Computed values

[r2SCAN+D3] a-Si0.13As0.17Te0.21S0.49 (remark: a learned potential made the glass): ΔEf = -0.243 eV per atom
[r2SCAN] amorphous silicon yttrium lanthanum oxynitride (Y/(Si+Y+La) = 0.41, La/(Si+Y+La) = 0.11, N/(N+O) = 0.17) (remark: a learned potential made the glass): ΔEf = -3.047 eV per atom
[r2SCAN+D3] a-Ge0.12As0.29Se0.201S0.389 (remark: a learned potential made the glass): ΔEf = -0.126 eV per atom